Computed values

With r2SCAN, we obtain for diffusion of the N$_{As}$-V$_{As}$ complex in ordered zinc-blende In$_{0.5}$Ga$_{0.5}$As in P$\bar{4}$m2 (+1 charge state) a migration barrier along [1 0 0] of 2.48 eV, an energy of the highest saddle point for an impurity jump of 2.48 eV, an upper-bound migration energy E$_m$ parallel to the (0 0 1) plane of 3.06 eV and an upper bound on the 3D migration barrier of 3.27 eV.

With r2SCAN, we obtain for BaCaPdAg in R3m a Re ε$_r$ at 633 nm wavelength of -5.0 and an ε$_2$ at 633 nm of 9.5.

With r2SCAN, we obtain for a dilute solid solution of aluminum in ordered W$_{0.875}$Mo$_{0.125}$ in Im$\bar{3}$m (remark: it replaces W; with a chemical potential of 0.0 eV for the replaced atom) a solution energy relative to the elemental solute of -0.17 eV.

With r2SCAN, we obtain for Ba$_2$Cu$_3$F$_{12}$Rh in R$\bar{3}$m an on-site magnetic moment m_Cu of 0.53 μ_B.